DFT results

Pnma GeS(100) on C2/m Al2O3(100) by r2SCAN+rVV10 => W_sep 0.406 J/m2, minimum atom–atom distance between film and substrate 3.00 angstrom, interface dipole -0.0867 eV
bcc lithium(110)/CsCl-type NdZn(110) by r2SCAN+rVV10 => W_sep 1.32 J/m2, minimum atom–atom distance between film and substrate 2.69 angstrom, Φ(Li) − Φ(NdZn) -0.00571 eV
rhombohedral aluminum fluoride (10-14)/tetragonal InGaP2(100) [zincblende (110)] by r2SCAN+rVV10 => W_sep 0.668 J/m2, minimum atom–atom distance between film and substrate 2.04 angstrom, interface dipole 1.72 eV
bilayer MgCl2 by r2SCAN+rVV10 => work of separation W_sep 0.170 J/m2, shear-mode force constant per unit area 9.55 GPa/nm, interlayer gap d_gap (nucleus to nucleus) 3.12 angstrom
P63/mmc MoTe2(0001) on Pa-3 RuTe2(110), fit 2 by r2SCAN+rVV10 => W_sep 0.271 J/m2, minimum atom–atom distance between film and substrate 3.01 angstrom, interface dipole -0.364 eV
P-3m1 Ni2In3(01-11) on Fm-3m TaN(100) by r2SCAN+rVV10 => W_sep 1.71 J/m2, minimum atom–atom distance between film and substrate 2.01 angstrom, Φ(Ni2In3) − Φ(TaN) 1.18 eV
cubic cadmium selenide (110)/tetragonal copper indium sulfide (110) by r2SCAN+rVV10 => W_sep 0.504 J/m2, minimum atom–atom distance between film and substrate 2.62 angstrom, interface dipole -0.143 eV
tetragonal HgCdTe2(100) [zincblende (110)]/trigonal cadmium metaarsenate (10-10) by r2SCAN+rVV10 => W_sep 0.47 J/m2, minimum atom–atom distance between film and substrate 2.04 angstrom, interface dipole -1.77 eV